First-principles data

Crystal, Functional, Ni spin moment [μ_B]
tetragonal Ni3P, HSE06+D3, 0.78